Simulation summary

Calculations on CrC (#225) (+1.6% biaxial strain in the (110) plane) with LDA yield a density of states within about 0.2 eV of the Fermi level of 1.074 states/eV per atom, a mean Fermi velocity of 3.079 10⁵ m/s and a largest spin moment on one atom of 0.001 μB.
Calculations on Hf4N (Cmmm) with LDA yield a density of states within about 0.2 eV of the Fermi level of 0.522 states/eV per atom.
Calculations on Ti3GaC (#63) (-2.4% uniaxial strain along [001]) with PBEsol yield a density of states within about 0.2 eV of the Fermi level of 0.688 states/eV per atom, an energy relative to the unstrained cell of 7.791 meV/atom and a uniaxial stress, positive in tension of -7.657 GPa.
With r2SCAN, we obtain for CrNi3 (#194) (remark: not the ground state) a density of states within about 0.2 eV of the Fermi level of 1.231 states/eV per atom, a spin polarisation near the Fermi level of 71.23 % and a largest spin moment on one atom of 2.603 μB.
With LDA (VWN), we obtain for BaAg2GaGe (#119) a density of states within about 0.2 eV of the Fermi level of 0.540 states/eV per atom.
Calculations on TaNbN (#129) with PBEsol yield a density of states within about 0.2 eV of the Fermi level of 0.564 states/eV per atom, a shear modulus (Hill average) of 122.7 GPa, a Young's modulus (Hill average) of 320.6 GPa, an elastic constant C11 of 465.6 GPa, an elastic constant C12 of 183.8 GPa and an elastic constant C13 of 188.2 GPa.
With M11-L, we obtain for LaPt (P63/mmc) a density of states within about 0.2 eV of the Fermi level of 0.672 states/eV per atom and a mean Fermi velocity of 5.120 10⁵ m/s.
With SG4, we obtain for MgHfBi (#129) a density of states within about 0.2 eV of the Fermi level of 0.310 states/eV per atom, a shear modulus (Hill average) of 34.11 GPa, a Young's modulus (Hill average) of 88.14 GPa, an elastic constant C11 of 113.8 GPa, an elastic constant C12 of 59.43 GPa and an elastic constant C13 of 37.05 GPa.
With HSE06, we obtain for BaCa2Sn (#63) (+1.6% biaxial strain in the (001) plane) a density of states within about 0.2 eV of the Fermi level of 0.214 states/eV per atom, an energy relative to the unstrained cell of 2.617 meV/atom and a mean in-plane stress, positive in tension of 0.616 GPa.
Calculations on FePtNi (#107) with PBEsol+SOC yield a density of states within about 0.2 eV of the Fermi level of 0.847 states/eV per atom, a largest spin moment on one atom of 2.745 μB and a largest orbital moment on one atom, in size of 0.058 μB.
Calculations on NbRhSb (#216) with PBEsol yield a density of states within about 0.2 eV of the Fermi level of 1.434 states/eV per atom, a mean Fermi velocity of 2.083 10⁵ m/s, a shear modulus (Hill average) of 40.89 GPa, a Young's modulus (Hill average) of 113.7 GPa, an elastic constant C11 of 224.5 GPa and an elastic constant C12 of 145.7 GPa.
Calculations on Co2NiGe3 (P4/mmm) with TM yield a density of states within about 0.2 eV of the Fermi level of 0.483 states/eV per atom, a spin polarisation near the Fermi level of -22.79 % and a largest spin moment on one atom of 0.814 μB.
Calculations on CdZr2Al (#123) with HSE12s yield a density of states within about 0.2 eV of the Fermi level of 0.490 states/eV per atom and a mean Fermi velocity of 6.365 10⁵ m/s.
With AM05, we obtain for FeIr7 (#225) (at 20 GPa) (remark: not the ground state; doubtful) a density of states within about 0.2 eV of the Fermi level of 1.030 states/eV per atom.
Calculations on FeZn (#123) with HSE06 yield a density of states within about 0.2 eV of the Fermi level of 0.331 states/eV per atom, a spin polarisation near the Fermi level of -34.02 % and a largest spin moment on one atom of 3.049 μB.
Calculations on VPd3 (P63/mmc) with HISS (remark: doubtful: the cells may be in different spin or electronic states, so their differences needn't come from the stated change) yield a density of states within about 0.2 eV of the Fermi level of 0.437 states/eV per atom, a spin polarisation near the Fermi level of 40.16 % and a largest spin moment on one atom of 2.362 μB.